Task: estimate the PET-OMat-S (machine-learned potential) result for TiTaRu4Al2 (space group P4/mmm).
Answer: unit cell volume 115.6 Å³ and number of atoms in the cell 8

Q: What does PET-MAD-S 1.6 (machine-learned potential) give for GaNbO4 (space group Cmcm)?
A: The unit cell volume (Z = 4) is 300.5 Å³.

Q: What does rev-vdW-DF2 give for Ti2AcNaO6 (space group #38)?
A: The volume of the conventional unit cell (20 atoms) is 240.8 Å³.

Q: What does DFT-PBEsol give for CuNiZr4 (space group #97)?
A: The unit cell volume is 215.9 Å³, the number of atoms in the cell is 12 and the volume per atom is 17.99 Å³.

Q: What does PET-OMat-S (machine-learned potential) give for LiAgNi2O4 (space group P2/m)?
A: The unit cell volume (Z = 1) is 79.22 Å³ and the volume per atom is 9.902 Å³.

Q: What does DFT (r2SCAN) give for CrBaRb2Se4 (space group #42)?
A: The unit cell volume is 1071 Å³ and the number of atoms in the cell is 32.

Q: What does DFT-PBEsol give for NiAgRu2 (space group P4/mmm)?
A: The conventional cell volume is 53.65 Å³ and the number of formula units Z is 1.

Q: What does DFT-PBEsol give for NbSi3C4 (space group P-4m2)?
A: The volume of the conventional unit cell (Z = 1) is 90.13 Å³ and the volume per atom is 11.27 Å³.

Q: What does DFT (r2SCAN) give for RbHf2N3 (space group I4/mmm)?
A: The volume of the unit cell is 187.0 Å³, the number of atoms in the cell is 12 and the volume per atom is 15.58 Å³.

Q: What does GFN1-xTB (tight binding) give for TiMoS4 (space group #164) (remark: doubtful: it relaxed to a cell whose proportions differ from the given one's by over 8%)?
A: The unit cell volume is 211.1 Å³, the number of atoms in the cell is 12 and the volume per atom is 17.60 Å³.

Q: What does hybrid DFT (HSE06) give for SnMgP2 (space group #122)?
A: The cell volume V (16 atoms) is 399.0 Å³.

Q: What does DFT (r2SCAN) give for ZrHgLa2O6 (space group #58)?
A: The volume of the conventional unit cell (20 atoms) is 324.0 Å³ and the volume per atom is 16.20 Å³.

Q: What does PET-OMat-S (machine-learned potential) give for beta-Co?
A: The unit cell volume (4 atoms) is 43.50 Å³.

Q: What does DFT (r2SCAN) give for CuNiCo2 (space group #156)?
A: The unit cell volume is 43.36 Å³ and the number of atoms in the cell is 4.

Q: What does DFT-PBEsol give for TlRb2SbCl6 (space group #225)?
A: The volume of the unit cell (40 atoms) is 1380 Å³.

Task: estimate the r²SCAN+rVV10 result for LaY2S4 (space group R-3m).
Answer: conventional cell volume (hexagonal axes, 21 atoms) 530.7 Å³ and volume per atom 25.27 Å³

Q: What does DFT (r2SCAN) give for Pd6TaMg (space group #123)?
A: The unit cell volume (8 atoms) is 121.5 Å³.

Task: estimate the DFT (r2SCAN) result for O (space group #12).
Answer: cell volume (16 atoms) 195.4 Å³

Q: What does r²SCAN+U give for trirutile WV2O6?
A: The volume of the unit cell is 191.9 Å³ and the number of formula units Z is 2.

Q: What does DFT (r2SCAN) give for Ni5Ir (space group C2/m)?
A: The unit cell volume (12 atoms) is 135.5 Å³.

Q: What does DFT-PBE give for LiLaHfTiO6 (space group F-43m)?
A: The cell volume V is 511.0 Å³ and the number of atoms in the cell is 40.

Task: estimate the rev-vdW-DF2 result for PbCdO2 (space group P4/nmm).
Answer: cell volume (Z = 2) 138.5 Å³

Task: estimate the DFT-PBEsol result for La2CdSi (space group Pmmm).
Answer: unit cell volume 104.5 Å³ and number of atoms in the cell 4

Q: What does DFT (r2SCAN) give for MoSrO4 (space group #12)?
A: The conventional cell volume (Z = 8) is 910.6 Å³.